* WMo3Se6Te2 (Imm2), neutral W-on-Se antisite (site 1 of 3), 24-atom cell: r2SCAN+rVV10 mean outward relaxation of the nearest neighbours around the defect -0.041 angstrom, maximum change in position of a host atom 0.191 angstrom
* AgAlSiTe4 (I-4), +2.4% strain along [001], no Poisson relaxation: DFT-PBEsol hole effective mass (harmonic mean over directions) 0.252 m0, energy difference ΔE with respect to the unstrained lattice 2.611 meV per atom, longitudinal stress in uniaxial tension (+) or compression (−) 1.181 GPa
* chalcopyrite Ga2AsP (I-42d), carbon substituting for arsenic: r2SCAN with HSE06 band edges (0/-) defect level above the top of the valence band 0.04 eV, (0/-) defect level below the bottom of the conduction band 2.02 eV
* La2Al2Ge2C (C2/m): DFT-r2SCAN free-carrier plasma frequency 1.40 eV, rms Fermi velocity ⟨v_F²⟩^(1/2) 4.01 ×10⁵ m/s, interconnect figure of merit ρλ 108 ×10⁻¹⁶ Ω m², minimum unscreened plasma frequency 1.21 eV, ħω_p (max) 1.57 eV, electrical resistivity times electron mean free path (ρ·λ) for transport along the best axis 94.5 ×10⁻¹⁶ Ω m²
* sodium magnesium hydride (Na2MgH4) (I4/mmm): WC (remark: without LO-TO splitting) ω_max(Γ) 1498 cm⁻¹
* intermetallic RhPtZnSn (Pmmm): PET-MAD-S 1.6 (machine-learned potential) heat of formation -0.47 eV per atom
* sodium titanium chloride (Na2Ti3Cl8) (C2/m): r2SCAN+U conduction-band effective mass 4.20 m0
* rubidium sodium iodide (Rb4NaI5) (R-3m): DFT-HSE06 computed min. direct gap 4.77 eV, bandgap calculated with spin–orbit coupling (SOC) 4.44 eV, computed spin-orbit-corrected direct band-gap energy 4.44 eV
* lanthanum bismuth arsenide (La5Bi4As) (I4/mmm): r2SCAN+rVV10 volume per atom 35.0 Å3/atom
* Y2O3 deposited on WSe2 monolayer: dielectric-dependent PBE0 (remark: a learned potential made the glass; this method failed its lab check) computed Eg (insulator) 5.464 eV
* CaNiRhP2 (I4/mmm): DFT-r2SCAN volume per atom 15.0 Å3/atom
* sulvanite-type Cu3NbTe4, niobium-on-copper antisite: r2SCAN+rVV10 with HSE06 band edges zero-phonon line energy E_ZPL for capture of an electron by the defect with charge +1 0.90 eV, lattice relaxation energy for electron capture by the +1 charge state 0.03 eV, Eem (radiative e⁻ capture, initial charge +1) 0.87 eV, emission FWHM at 300 K for electron capture in charge state +1 0.09 eV
* P-4m2 AlGaAs2(100) [zincblende (110)] on P4/nmm BaHBr(101): r2SCAN+rVV10 with HSE06 band edges VBM of AlGaAs2 relative to BaHBr 2.39 eV, CBM of AlGaAs2 relative to BaHBr 0.06 eV
* lanthanum copper aluminum oxide (La3CuAl2O9) (P-3m1): r2SCAN shifted to the HSE06 gap computed optical absorption onset relative to Eg 0.30 eV, direct-transition absorption onset at α = 10 × 10⁴ cm⁻¹ 3.03 eV, direct-transition absorption coefficient α(589 nm) 0.00 per μm, ideal solar cell efficiency for a 0.5 μm thick absorber with direct absorption only 7.2 %
* glassy Zr0.58Ta0.36Ti0.06Ox: r2SCAN+rVV10 (remark: a learned potential made the glass) specific heat capacity in the harmonic approximation at 500 K 0.453 J/g·K, specific heat capacity in the harmonic approximation at 600 K 0.468 J/g·K
* ZnGa2S4 (P-42m), F on S's site, in the growth that favours it most: r2SCAN with HSE06 band edges (remark: further charges may be stable) ΔEf(q = +1) with the Fermi energy at the VBM -0.48 eV, ΔEf(q = 0) with the Fermi energy at the VBM 1.84 eV, ΔEf(q = -1) with the Fermi energy at the VBM 4.03 eV
* calcium tungsten oxide (Ca2W3O8) (Cm): r2SCAN and r2SCAN+U (remark: signs depend on the cell's orientation) Pockels coefficient r21 0.79 pm/V, Pockels coefficient r13 -0.71 pm/V, Pockels coefficient r23 -0.13 pm/V
* intermetallic Ag12Au17 (I-43m): DFT-r2SCAN computed band gap 0.00 eV
* rock-salt ZrC, -2% [111] uniaxial strain: DFT-r2SCAN average DOS within approximately ±0.2 eV of the Fermi level 0.133 states/eV per atom, energy difference ΔE with respect to the unstrained lattice 6.655 meV per atom, longitudinal stress in uniaxial tension (+) or compression (−) -8.097 GPa
* strontium scandium tin oxide (Sr2Sc2Sn2O) (I4/mmm): DFT-r2SCAN size of the Sc NMR quadrupolar coupling CQ 5.07 MHz, highest NQR transition frequency for Sc 1.01 MHz, EFG Vzz (Sn) -0.15 ×10²¹ V/m², asymmetry parameter of the electric field gradient at Sn 0.00, EFG Vzz (O) -1.14 ×10²¹ V/m², asymmetry parameter of the electric field gradient at O 0.00
* SrU2S6 (P-31m): r2SCAN+rVV10 shifted to the HSE06 gap ordinary refractive index at 589 nm 2.69, refractive index along the c axis at 589 nm 2.38
* hafnium gallium tin carbide (Hf4GaSnC2) (P-6m2): DFT-r2SCAN DOS at EF 0.26 per eV per atom
* CsPbAsO4 (P2_1/m), fluorine substituting for oxygen, reduced coordinates (0.91, 0.25, 0.69), position 2e: DFT-HSE06 (+/-) defect level above the top of the valence band 2.57 eV, (+/-) defect level below the bottom of the conduction band 2.16 eV
* calcite-type GaBO3: GW (G₀W₀@r2SCAN) computed min. direct gap 7.27 eV, quasiparticle weight at the valence band maximum 0.80, spectral weight of the quasiparticle peak at the CBM 0.85, bandgap calculated with spin–orbit coupling (SOC) 7.27 eV, computed spin-orbit-corrected direct band-gap energy 7.27 eV
* C16H13IOSe (P-1): r2SCAN+rVV10 computed spin-orbit-corrected direct band-gap energy 2.69 eV
* calcium bismuth oxide (Ca2BiO4) (Fd-3m), (111) face, terminated by 2.5 O (out of 4 O), with 3 Ca beneath, from the bulk band edges: DFT-HSE06 surface EA 5.49 eV
* rubidium tantalum nitride (RbTaN2) (Pna2_1): DFT-r2SCAN modulus of rigidity 28 GPa, Young's modulus of elasticity 71 GPa
* tantalum oxide (Ta2O5) (I4/m): DFT-r2SCAN density 6.52 g/cm³, decomposition energy (negative if stable) 35 meV per atom, cohesive energy per atom 7.36 eV per atom [lab value: Ta2O5 (phase not stated): density = 8.02 g/cm³, cohesive energy = 7.16 eV per atom (atomization enthalpy at 298 K, from measured heats, thermochemical cycle)]
* In2Ga3P3S3 (Pmm2), for T = 600 K: DFT-r2SCAN upper cut-off frequency enclosing 50% of the integrated spectral thermal conductivity κ(ω) for 100 nm grains 67 cm⁻¹, upper cut-off frequency enclosing 90% of the integrated spectral thermal conductivity κ(ω) for 100 nm grains 170 cm⁻¹
* Y4N2S3 (Pnnm), carbon substituting for nitrogen: DFT-HSE06 (3+/2+) defect level above the top of the valence band 0.95 eV, (3+/2+) defect level below the bottom of the conduction band 1.18 eV, (2+/+) defect level above the top of the valence band 1.20 eV, (2+/+) defect level below the bottom of the conduction band 0.92 eV, (+/-) defect level above the top of the valence band 1.97 eV, (+/-) defect level below the bottom of the conduction band 0.16 eV
* La4Zn4Ge2InSn (Imm2): optB88-vdW (remark: doubtful: it includes the strain energy of another functional's geometry) heat of formation -0.59 eV per atom
* tetragonal La2BiO2(101) on top of tetragonal AgYTe2(101): r2SCAN+rVV10 with HSE06 band edges (remark: this method failed a lab check: a barrier's change between two metals on one substrate) Schottky barrier to the conduction band 0.01 eV, Schottky barrier to the valence band 1.43 eV